- NbZr4C4 (#87): DFT-r2SCAN Nb local moment 0.13 Bohr magnetons
- BiCe2Rb3Te6 (#12): r2SCAN+rVV10 Ce local moment 1.04 Bohr magnetons
- PdNi9Ti2 (#123): DFT-r2SCAN Ti local moment -0.11 Bohr magnetons, Pd local moment 0.19 Bohr magnetons
- MoCaKCl6 (#163): r2SCAN+U+rVV10 Mo local moment 2.17 Bohr magnetons
- GdH3S3O12 (#173): DFT-r2SCAN Gd local moment 6.90 Bohr magnetons
- Al2CuRh4Fe (#123): DFT-r2SCAN Fe local moment 3.44 Bohr magnetons, Rh local moment 0.40 Bohr magnetons
- CeAl2CmO6 (#44): r2SCAN+U Ce local moment -0.94 Bohr magnetons, Cm local moment m_Cm 6.45 Bohr magnetons
- PuSrO4 (#12): DFT-r2SCAN Pu local moment 1.99 Bohr magnetons
- VUSe3 (#62): DFT-r2SCAN U local moment 2.25 Bohr magnetons, V local moment 2.26 Bohr magnetons
- CuRh14Mn (#123): DFT-r2SCAN Mn local moment 3.69 Bohr magnetons, Cu local moment -0.05 Bohr magnetons
- LiGd2IrO6 (P21/c): DFT-r2SCAN Gd local moment 6.84 Bohr magnetons, Ir local moment -0.81 Bohr magnetons
- RbPuSnS3 (P21/m): r2SCAN+rVV10 Pu local moment 4.72 Bohr magnetons
- MoVS4 (#187): r2SCAN+rVV10 V local moment 0.90 Bohr magnetons
- Pt9Mn2Ti (#123): DFT-r2SCAN Ti local moment -0.06 Bohr magnetons, Mn local moment 4.10 Bohr magnetons
- FeTa (#221): DFT-r2SCAN Ta local moment -0.31 Bohr magnetons, Fe local moment 1.59 Bohr magnetons
- PuZn2TlCl8 (#148): r2SCAN+U Pu local moment 4.73 Bohr magnetons
- NpPdLi2O6 (#146): DFT-r2SCAN Np local moment 1.02 Bohr magnetons
- MnRuSi2 (Pmma): DFT-r2SCAN Mn local moment 0.75 Bohr magnetons
- FeZnRbCs5O5 (#8): r2SCAN+U Fe local moment 3.24 Bohr magnetons
- CeRb6Cl8 (#225): r2SCAN+U Ce local moment 1.53 Bohr magnetons
- Ga12FeSc4 (#229): DFT-r2SCAN Fe local moment 2.02 Bohr magnetons
- Pa3CeK3Se8 (#166): r2SCAN+rVV10 Ce local moment 1.05 Bohr magnetons, Pa local moment 1.26 Bohr magnetons
- Hf4MnIn3 (P4/mmm): DFT-r2SCAN Mn local moment 3.55 Bohr magnetons
- MnNiTeO6 (#102): r2SCAN+U Ni local moment 1.66 Bohr magnetons, Mn local moment 2.75 Bohr magnetons
- Mg30CoCrO32 (P4/mmm): r2SCAN+U Co local moment 1.84 Bohr magnetons, Cr local moment 2.47 Bohr magnetons
- FePd4 (I4/m): DFT-r2SCAN Fe local moment 3.56 Bohr magnetons, Pd local moment 0.29 Bohr magnetons
- CuNi6Fe (#123): DFT-r2SCAN Fe local moment 3.12 Bohr magnetons
- LaZn2 (P6/mmm): DFT-r2SCAN La local moment 0.12 Bohr magnetons
- Pt4PdRh3 (#139): DFT-r2SCAN Pd local moment 0.31 Bohr magnetons, Pt local moment 0.36 Bohr magnetons
- NpLiKF6 (#163): DFT-r2SCAN Np local moment 2.57 Bohr magnetons
- Co4FeGe (#12): DFT-r2SCAN Fe local moment 3.02 Bohr magnetons
- C8H12CuN6O4 (#2): r2SCAN+rVV10 Cu local moment 0.61 Bohr magnetons